Calculations on a (110) film of Mo4W3Nb4 (thickness ≈ 9 Å, indices referred to the ordered cell) with r2SCAN meta-GGA yield a workfunction of 4.24 eV.
With r2SCAN meta-GGA, we obtain for Fe2UGe2 [I4/mmm] an absorption cross section per unit volume of a small sphere in water from 400 to 700 nm of 17 μm²/μm³ and an absorption cross section per unit volume of a small sphere in water from 700 to 1350 nm of 6.2 μm²/μm³.
With DFT (PBEsol), we obtain for the (001) facet of Ni2Pt6Nb [C2/m] (thickness t = 11.5 Å) a workfunction of 5.31 eV.
Calculations on chalcopyrite CdGeP2 with r2SCAN meta-GGA yield a lattice parameter along the a axis of 5.762 angstrom and a unit-cell parameter c of 10.842 angstrom. Measurements on it find a = 5.738, c = 10.765 Å (chalcopyrite, single crystal, X-ray diffraction).
With r2SCAN meta-GGA, we obtain for Al2AuSc3 [P4/mmm] a compression modulus of 91 GPa.
With r2SCAN meta-GGA, we obtain for Mo3WNbTa [P21/m] an E_f of -0.10 eV atom⁻¹.
Calculations on W3Te2Se4 [P3m1] with r2SCAN+rVV10 yield an electron DOS effective mass of 1.8 mₑ, an effective density of states in the conduction band at 300 K of 6.1e+19 per cm³, a gap to the next-higher conduction band of 0.00 eV, a mh* of 0.88 mₑ, a density-of-states mass md* for holes of 1.7 mₑ and an effective density of states at the valence band edge at 300 K of 5.6e+19 per cm³.
With r2SCAN meta-GGA, we obtain for Ta6AlSn [Pm-3] a first-neighbor distance r(Ta–Ta) of 2.58 angstrom, a NN Ta–Al separation of 2.92 angstrom and a NN Ta–Sn separation of 2.94 angstrom.
With r2SCAN meta-GGA, we obtain for Mo2TmSbO9 [C2/c] an electron effective mass of 2.70 mₑ.
Calculations on CaMn3O13P3 [P21/m] with r2SCAN+U yield an electron effective mass of 1.70 mₑ.
With r2SCAN+rVV10 with HSE06 band edges, we obtain for a fluorine-site vacancy in WOF4 [I4] (at the chemical potential limit most favorable to the defect) a formation energy with the Fermi level at midgap of 0.08 eV.
With r2SCAN+rVV10, we obtain for AlMnRb2Se4 [Fddd] a magnetic moment of 0.50 μ_B/atom.
With r2SCAN meta-GGA, we obtain for the (112) facet of PdIr4OsTa2 [P4/mmm] a workfunction of 5.21 eV.
With r2SCAN + spin-orbit coupling, we obtain for Si2Se [Cmcm] (remark: The undoped crystal's own electrons and holes change the coefficient by 10 μV/K or more up to 10¹⁹ per cm³ at 300 K, up to 10²⁰ at 600 K and up to 10²⁰ at 900 K, and the second set's often at heavier doping and lower temperature too. Those values, of which some even have their sign reversed, hang on the gap, and on giving electrons and holes the same relaxation time. r2SCAN usually makes a gap too narrow. HSE06 gives these bands a gap of 0.50 eV) an undoped c-axis Seebeck coefficient at 300 K of -228 μV/K, an undoped c-axis Seebeck coefficient at 600 K of -164 μV/K and an undoped c-axis Seebeck coefficient at 900 K of -139 μV/K.
Calculations on ordered Hg0.5Cd0.5Te [P-4m2] with r2SCAN+rVV10 yield a S11 + S12 at 0 K of 26.9 1/TPa, a 0 K compliance matrix element S13 of -19.1 1/TPa and a 0 K compliance matrix element S33 of 46.3 1/TPa.
With r2SCAN meta-GGA, we obtain for Cu4AuHf [F-43m] an average volume per atom of 13.6 Å3/atom.
Calculations on chalcopyrite SnCdP2 [I-42d] (evaluated at temperature T = 300 K) with r2SCAN+rVV10 yield a cubic force at classical thermal amplitudes (% of harmonic) of 18, a four-phonon share of heat-carrying phonon scattering in per cent of 18 and a 100 × κC/(κP + κC) of 1.
With PET-OMat-S (machine-learned potential), we obtain for Au2Sc3Mg [P4/mmm] (remark: without LO-TO splitting) an ω_max(Γ) of 258 cm^-1.
Calculations on BiRhBaAs [P4/nmm] with r2SCAN+rVV10 yield a computed VBM–CBM gap of 0.00 eV.
With r2SCAN+rVV10 with HSE06 band edges, we obtain for R-3m BaNiF6(11-20) on Immm Rb2PtS2(011) a valence-band offset (BaNiF6 minus Rb2PtS2) of -3.13 eV and a conduction-band offset (BaNiF6 minus Rb2PtS2) of -1.56 eV.
Calculations on AlRuY4 [C2/c] with r2SCAN meta-GGA yield an Y 4d orbital occupancy per atom of 2.0, a mean energy of the filled yttrium 4d states measured from the Fermi level of -1.58 eV, a Ru 4d orbital occupancy per atom of 7.5, a mean energy of the filled ruthenium 4d states measured from the Fermi level of -2.21 eV, an Al 3p orbital occupancy per atom of 2.5 and a mean energy of the filled aluminum 3p states measured from the Fermi level of -1.55 eV.
Calculations on InCuSeS [I212121] (evaluated at temperature T = 300 K) with r2SCAN meta-GGA yield a median mean free path Λ of thermal energy carriers of 190 nm, a median group velocity of heat-carrying phonons of 2.3 km/s and a median τph (heat carriers) of 77 ps.
Calculations on ScMgLiBr6 [P-31c] with r2SCAN+rVV10 yield an E_hull of 23 meV atom⁻¹, an E_coh per atom of 3.64 eV atom⁻¹ and a density of 3.91 g cm⁻³.
With r2SCAN meta-GGA, we obtain for BaAuGa [P-6m2] an average volume per atom of 28.3 Å3/atom.
With r2SCAN+rVV10, we obtain for SnAu2BaSe3S [P1] a mean Bader effective charge QB of Ba of 1.54 e, a mean Bader effective charge QB of Au of -0.02 e, a mean Bader effective charge QB of Sn of 1.33 e, a mean Bader effective charge QB of Se of -0.67 e and a mean Bader effective charge QB of S of -0.81 e.
With r2SCAN+rVV10, we obtain for C8H10CoN4O6S2 [P-1] a single-crystal elastic constant C24 of -13.0 GPa, a single-crystal elastic constant C25 of 2.5 GPa, a single-crystal elastic constant C26 of -8.3 GPa, a single-crystal elastic constant C34 of -14.6 GPa, a single-crystal elastic constant C35 of -7.6 GPa and a single-crystal elastic constant C36 of 0.6 GPa.
With r2SCAN meta-GGA, we obtain for AgAuGa4 [P4/mmm] a 4d-projected local density of states at the Fermi level per eV per silver atom of 0.055, a 5d-projected local density of states at the Fermi level per eV per gold atom of 0.083, a 4s-projected local density of states at the Fermi level per eV per gallium atom of 0.082 and a 4p-projected local density of states at the Fermi level per eV per gallium atom of 0.29.
Calculations on LiFeF6 [R-3] with MS-PBEl yield a magnetic moment of 0.38 μ_B/atom.
With r2SCAN meta-GGA, we obtain for Mg2GaO2(BO3) [Pbam] an E_f of -2.70 eV atom⁻¹.
With r2SCAN meta-GGA, we obtain for TiMn2Li3Se6 [C2/m] a computed insulating-spin bandgap of 1.00 eV.
With r2SCAN meta-GGA, we obtain for AgYLa [I4mm] a magnetic moment on the lanthanum atom of 0.35 μB and a magnetic moment on the yttrium atom of 0.24 μB.
With r2SCAN meta-GGA, we obtain for FeNiGe4 [I4/mcm] an EFG Vzz (Fe) of 2.15 ×10²¹ V/m², an electric field gradient asymmetry η at the iron nucleus of 0.00, an EFG Vzz (Ni) of -2.39 ×10²¹ V/m², an electric field gradient asymmetry η at the nickel nucleus of 0.00, a magnitude of e²qQ/h at the Ni site of 9.36 MHz and a highest nuclear quadrupole resonance frequency of nickel of 4.68 MHz.